Q: What does PBEsol give for MnFe5Co6 in Immm?
A: The mean spin polarisation of a current that phonons alone scatter is 91 %, the largest spin polarisation along any direction of a current that phonons alone scatter is 92 %, the size of the mean spin polarisation of a current that phonons alone scatter is 91 % and the phonon-limited resistivity at 300 K along the best direction is 3.39 μΩ cm.